crystal; space group; system; theory; remark; result
hexagonal Sc3PtGa2Al3; P-62m; -; r2SCAN; metallic, and in good metals electrons carry most of the heat; "electronic thermal conductivity LσT at room temperature (Wiedemann–Franz) 24 W/m·K; bulk/shear modulus ratio 1.34; longitudinal sound velocity 6.18 km/s; transverse elastic wave velocity v_t 3.78 km/s; mean sound velocity v_m 4.17 km/s; Debye characteristic temperature 477 K; minimum lattice thermal conductivity 1.1 W/m·K"
orthorhombic V6FeGa; Amm2; -; r2SCAN; -; volume per atom 13.1 Å³ per atom
tetragonal TaFe2B2; I4/mmm; -; r²SCAN+rVV10, with faces that a learned potential relaxed and DFT didn't; -; E_f (5 nm NP, from slabs relaxed by MLIP, not DFT) -0.213 eV per atom
rhombohedral CdBi2S4; R-3m; uniaxially strained by -0.75% along [1-100]; HSE06+D3; -; volume per atom 24.4 Å³ per atom
OsRu–a-SiO2 interface; -; -; r2SCAN; a learned potential made the glass; "WF_eff 4.444 eV; work function of the separated electrode 4.623 eV; unrelaxed interfacial separation energy per unit area 1.060 J m-2"
monoclinic C9H15F6N3O3PRe; P2_1; -; r²SCAN+rVV10; -; "average Bader volume per N atom 9.9 Å³; average Bader volume per H atom 5.5 Å³; average Bader volume per Re atom 13.8 Å³; average Bader volume per C atom 8.8 Å³; average Bader volume per P atom 2.1 Å³; average Bader volume per O atom 19.9 Å³"
tetragonal TbMgPb; I4/mmm; -; HSE06; 4f levels left out; theoretical band gap 0.00 eV
Ba3Sr2Pd3; Cm; -; r2SCAN; -; "plasma energy 1.55 eV; v_F,rms 2.51 ×10⁵ m/s; ρλ 55.2 ×10⁻¹⁶ Ω m²; ω_p,min 1.20 eV; ω_p,max 1.91 eV; ρλ along the most favorable axis 39.5 ×10⁻¹⁶ Ω m²"
tungsten diselenide (0001)/rubidium sulfide (111) heterostructure; -; -; r²SCAN+rVV10 with HSE06 band edges; -; "VBO (WSe2 relative to Rb2S) -0.32 eV; CBO (WSe2 relative to Rb2S) -1.86 eV"
Co5(HPO4)2(PO4)2·4H2O; C2/c; -; HSE06; -; theoretical band gap 4.82 eV
tetragonal Ca2Pt4ZnSb3; P-4m2; -; r2SCAN; -; ρλ along the worst axis 21.7 ×10⁻¹⁶ Ω m²
orthorhombic MoPt; Pmma; uniaxially strained by -1% along [001]; PBEsol; without LO-TO splitting; highest phonon wavenumber at q = 0 (without LO–TO splitting) 233 cm-1
trigonal Cd4Zn2S3Se3; P3m1; -; PBEsol; -; "hole effective mass (harmonic mean over directions) 0.293 m0; Hill shear modulus 18.83 GPa; E_VRH 51.07 GPa; elastic stiffness constant C11 82.39 GPa; elastic stiffness constant C12 46.79 GPa"
trigonal NbMoS4; P-3m1; constrained to the NbMoSe4 lattice; LDA; -; density of electronic states g(E) within roughly 0.4 eV on either side of the Fermi level 0.391 states/eV per atom
monoclinic WO(P2O7); C2/m; Ta_W center; DD-RSH-CAM; further charges may be stable; "(0/-1) CTL above the VBM 2.74 eV; (0/-1) CTL below the CBM 2.65 eV"
trigonal Cd3BeSSe3; P3m1; -; PBEsol; -; lowest zone-centre optic mode frequency (negative when imaginary) 25.19 cm-1